Gd0.25Y0.75TaO4 (C2/c, monoclinic), chemically disordered alloy; DFT-r2SCAN; regular solution parameter Ω: 0.019 eV per shared site; calculated density: 7.86 g/cc; volume in excess of the Vegard's law prediction: 0.0 %